Calculated properties

| Crystal | Symmetry | Functional | Result |
|---|---|---|---|
| orthorhombic ScGaTe3 | Pnma | r2SCAN+rVV10 | elastic stiffness constant C44 11.7 GPa; elastic stiffness constant C55 17.9 GPa; elastic stiffness constant C66 18.6 GPa |
| rhombohedral Zn3Al2SeS5 | R3 | r²SCAN | elastic stiffness constant C11 86.3 GPa; elastic stiffness constant C12 33.2 GPa; elastic stiffness constant C13 31.1 GPa; elastic stiffness constant C33 125 GPa; elastic stiffness constant C44 27.2 GPa; elastic stiffness constant C14 0.2 GPa |
| monoclinic Zr2CO | C2/c | r²SCAN | elastic stiffness constant C44 102 GPa; elastic stiffness constant C55 98.8 GPa; elastic stiffness constant C66 167 GPa; elastic stiffness constant C15 -8.4 GPa; elastic stiffness constant C25 4.0 GPa; elastic stiffness constant C35 -6.4 GPa |
| monoclinic Na2CuFeF7 | Cc | r2SCAN+U | elastic stiffness constant C44 24.4 GPa; elastic stiffness constant C55 27.7 GPa; elastic stiffness constant C66 27.7 GPa; elastic stiffness constant C15 9.8 GPa; elastic stiffness constant C25 -2.4 GPa; elastic stiffness constant C35 3.7 GPa |
| high-pressure hexagonal lithium carbonate | - | r²SCAN | elastic stiffness constant C11 224 GPa; elastic stiffness constant C12 61.7 GPa; elastic stiffness constant C13 -2.9 GPa; elastic stiffness constant C33 195 GPa; elastic stiffness constant C44 15.1 GPa |
| monoclinic CaNb2F12 | C2 | r2SCAN+rVV10 | elastic stiffness constant C11 29.7 GPa; elastic stiffness constant C12 9.6 GPa; elastic stiffness constant C13 11.7 GPa; elastic stiffness constant C22 30.0 GPa; elastic stiffness constant C23 9.3 GPa; elastic stiffness constant C33 43.1 GPa |
| monoclinic Y2Au3Ga2 | C2/m | r²SCAN | elastic stiffness constant C46 4.1 GPa |
| CsPaH2Cl8 | P-1 | r2SCAN+rVV10 | elastic stiffness constant C45 1.7 GPa; elastic stiffness constant C46 -2.0 GPa; elastic stiffness constant C56 -0.7 GPa |
| monoclinic FeTa2S6 | Cm | r2SCAN+rVV10 | elastic stiffness constant C44 9.8 GPa; elastic stiffness constant C55 12.6 GPa; elastic stiffness constant C66 60.9 GPa; elastic stiffness constant C15 -2.2 GPa; elastic stiffness constant C25 2.5 GPa; elastic stiffness constant C35 -0.1 GPa |
| Y2CuZn3 | Pmm2 | r²SCAN | elastic stiffness constant C11 80.8 GPa; elastic stiffness constant C12 54.5 GPa; elastic stiffness constant C13 60.2 GPa; elastic stiffness constant C22 146 GPa; elastic stiffness constant C23 58.6 GPa; elastic stiffness constant C33 143 GPa |
| HfZrAu | I4mm | r²SCAN | elastic stiffness constant C11 207 GPa; elastic stiffness constant C12 81.3 GPa; elastic stiffness constant C13 110 GPa; elastic stiffness constant C33 175 GPa; elastic stiffness constant C44 74.2 GPa; elastic stiffness constant C66 47.1 GPa |
| monoclinic Ag2BiScSe4 | P2/m | r²SCAN | elastic stiffness constant C11 75.7 GPa; elastic stiffness constant C12 45.1 GPa; elastic stiffness constant C13 52.8 GPa; elastic stiffness constant C22 110 GPa; elastic stiffness constant C23 49.9 GPa; elastic stiffness constant C33 101 GPa |
| cubic Zr4Zn2C | Fd-3m | r²SCAN | elastic stiffness constant C11 222 GPa; elastic stiffness constant C12 84.2 GPa; elastic stiffness constant C44 52.0 GPa |
| monoclinic Cs2Hg3I8·H2O | Cm | r2SCAN+rVV10 and r2SCAN | elastic stiffness constant C11 22.9 GPa; elastic stiffness constant C12 9.2 GPa; elastic stiffness constant C13 6.7 GPa; elastic stiffness constant C22 21.4 GPa; elastic stiffness constant C23 8.0 GPa; elastic stiffness constant C33 20.4 GPa |
| monoclinic ZnMnSi2O6 | C2/c | r2SCAN+U | elastic stiffness constant C46 2.3 GPa |
| monoclinic Ag2CuPtO4 | P2/m | r²SCAN | elastic stiffness constant C11 232 GPa; elastic stiffness constant C12 88.0 GPa; elastic stiffness constant C13 132 GPa; elastic stiffness constant C22 258 GPa; elastic stiffness constant C23 91.8 GPa; elastic stiffness constant C33 171 GPa |
| monoclinic Li4PtGaO6 | C2 | r²SCAN | elastic stiffness constant C44 51.1 GPa; elastic stiffness constant C55 51.3 GPa; elastic stiffness constant C66 77.2 GPa; elastic stiffness constant C15 16.9 GPa; elastic stiffness constant C25 -13.0 GPa; elastic stiffness constant C35 2.4 GPa |
| monoclinic Ti8TaBi2 | C2/m | r²SCAN | elastic stiffness constant C11 195 GPa; elastic stiffness constant C12 76.3 GPa; elastic stiffness constant C13 47.7 GPa; elastic stiffness constant C22 206 GPa; elastic stiffness constant C23 79.7 GPa; elastic stiffness constant C33 201 GPa |
| triclinic NiV3O8 | P1 | r2SCAN+U | elastic stiffness constant C11 236 GPa; elastic stiffness constant C12 86.8 GPa; elastic stiffness constant C13 111 GPa; elastic stiffness constant C22 244 GPa; elastic stiffness constant C23 106 GPa; elastic stiffness constant C33 262 GPa |
| monoclinic Na2Ni3(PO4)2(OH)2 | C2/m | r2SCAN+U | elastic stiffness constant C11 173 GPa; elastic stiffness constant C12 47.7 GPa; elastic stiffness constant C13 60.1 GPa; elastic stiffness constant C22 177 GPa; elastic stiffness constant C23 63.1 GPa; elastic stiffness constant C33 180 GPa |
| BaSr2CaTe4 | P2/m | r2SCAN+rVV10 | elastic stiffness constant C46 10.6 GPa |
| KHoMo2O8 | Pbcn | r²SCAN | elastic stiffness constant C44 17.6 GPa; elastic stiffness constant C55 24.2 GPa; elastic stiffness constant C66 11.9 GPa |
| tetragonal HoOs2Si2 | I4/mmm | r²SCAN | elastic stiffness constant C11 302 GPa; elastic stiffness constant C12 111 GPa; elastic stiffness constant C13 135 GPa; elastic stiffness constant C33 272 GPa; elastic stiffness constant C44 89.1 GPa; elastic stiffness constant C66 119 GPa |
| TiSnF6 | C2/c | r²SCAN | elastic stiffness constant C46 14.3 GPa |